DFT results

r2SCAN predicts that HfPdGa5 [P4/mmm] has an average Bader volume of Hf of 14.9 Å³, an average Bader volume of Pd of 18.8 Å³ and an average Bader volume of Ga of 17.2 Å³. r2SCAN gives TiNb6Mo3 [P21/m] a formation energy from the elements of -0.07 eV/atom. r2SCAN gives ClF₅ [I4] a formation energy from the elements of -0.66 eV/atom. r2SCAN gives AcSnSbO₆ [P3̄1c] a Sb quadrupolar coupling magnitude of 32.7 MHz, a highest-frequency Sb NQR line of 9.81 MHz, a principal EFG component Vzz at the O site of -7.06 ×10²¹ V/m², an oxygen electric field gradient (EFG) asymmetry parameter of 0.97, an O quadrupolar coupling magnitude of 4.37 MHz and a highest-frequency O NQR line of 1.16 MHz.